Computed values

| Compound | Symmetry | Method | Reciprocal of the direction-averaged inverse hole effective mass [m_0] |
|---|---|---|---|
| Ga4AlSb5 | I-4, no. 82 | mBJ | 0.133 |